Calculations on Zr₂Au₂C (P3̄m1) with r2SCAN meta-GGA yield a total spin moment per formula unit of 0.00 μB.

Calculations on Ba3Ga2O5Cl2 (I4/mmm) with r2SCAN meta-GGA yield a total spin moment per formula unit of 0.00 μB.

Calculations on Nb2FeB2 (P4/mbm) with HSE12s (remark: other calculations of this phase find no net moment) yield a total spin moment per formula unit of 2.54 μB.

With GGA-PBEsol, we obtain for Pt₆Ni₅P (Immm) a total spin moment per formula unit of 3.88 μB.

Calculations on PbMg₄GeV₂O₁₂ (I2₁2₁2₁) with r2SCAN meta-GGA yield a total spin moment per formula unit of 0.00 μB.

Calculations on Ti₃Mn₂Rh (P4/mmm) with r2SCAN meta-GGA yield a total spin moment per formula unit of 0.65 μB.

Calculations on Ac5Mg2AlSi2N10 (P21/m) with r2SCAN+rVV10 yield a total spin moment per formula unit of 0.00 μB.

Calculations on In₂TaO₅ (P1̄) with r2SCAN meta-GGA yield a total spin moment per formula unit of 0.00 μB.

Calculations on MgTi₁₄O₂₅ (C2/c) with r2SCAN+U yield a total spin moment per formula unit of 0.00 μB.

With HSE06 hybrid DFT, we obtain for FeRuIr₆ (Cmmm) (remark: not the ground state) a total spin moment per formula unit of 4.43 μB.

With SCAN+rVV10, we obtain for Mo₂VSe₂Te₄ (P3m1) a total spin moment per formula unit of 1.06 μB.

Calculations on Zn(HCO₂)₂ (P2₁/c) with r2SCAN meta-GGA yield a total spin moment per formula unit of 0.00 μB.